Calculated properties

According to HSE06, C on Al's site next to Si on Al's site in α-Al2O3 (R-3c) (remark: C_Al–Si_Al(-4) can rearrange into a lower defect; C_Al–Si_Al(-4) has rearranged away from the named sites; the host may rearrange around C_Al–Si_Al(-4); C_Al–Si_Al(-4) may not be converged; shallow levels aren't counted) has a lowest stable charge state of -4 e.
According to HSE06, the Lu-Si pair (Lu_Hf–Si_Hf) in monoclinic HfO2 (remark: some electrons of Lu_Hf–Si_Hf(-3) may be the host's own; shallow levels aren't counted) has a lowest stable charge state of -3 e.